First-principles data

Q: What does r2SCAN give for ZrInN<sub>2</sub> in P4/nmm (superlattice, 2/2 stacking)?
A: The E<sub>f</sub> is -0.86 eV/atom.

Q: What does rev-vdW-DF2 give for NbW3Se8 in Pmm2 (remark: doubtful: it includes the strain energy of another functional's geometry)?
A: The E<sub>f</sub> is -0.60 eV/atom.

Task: estimate the PBE result for K<sub>2</sub>HfCl<sub>6</sub> in P4/mnc.
Answer: E<sub>f</sub> -2.01 eV/atom
When K2HfCl6 (Fm-3m) is measured, the formation enthalpy is -1957 kJ/mol (298 K).

Task: estimate the r2SCAN result for Y<sub>6</sub>Rh<sub>3</sub>Si<sub>5</sub> in Cm.
Answer: E<sub>f</sub> -1.00 eV/atom

Q: What does r2SCAN give for NaZnBi in P4/nmm?
A: The E<sub>f</sub> is -0.29 eV/atom.

Q: What does r2SCAN give for Ca<sub>7</sub>N<sub>10</sub> in C2/m?
A: The E<sub>f</sub> is -0.70 eV/atom.

Q: What does r²SCAN+U give for Ac<sub>2</sub>CoScO<sub>6</sub> in R-3 (non-spin-polarized)?
A: The E<sub>f</sub> is -3.24 eV/atom.

Task: estimate the r²SCAN+rVV10 result for Cs<sub>2</sub>PdPb<sub>6</sub> in P-62m.
Answer: E<sub>f</sub> -0.22 eV/atom

Task: estimate the r2SCAN result for PtCd<sub>3</sub> in I4/mmm.
Answer: E<sub>f</sub> -0.25 eV/atom

Q: What does r²SCAN+rVV10 give for NaTa<sub>2</sub>Nb<sub>2</sub>O<sub>6</sub> in P4/mmm?
A: The E<sub>f</sub> is -2.52 eV/atom.

Task: estimate the r²SCAN+rVV10 result for BaSi<sub>2</sub>O<sub>5</sub> in P-3.
Answer: E<sub>f</sub> -3.05 eV/atom
In the lab, BaSi2O5 (Pnma) shows a formation enthalpy of -3.174 eV/atom (298 K).

Task: estimate the r²SCAN+rVV10 result for Eu<sub>3</sub>Al<sub>2</sub>P<sub>4</sub> in C2/c.
Answer: E<sub>f</sub> -1.21 eV/atom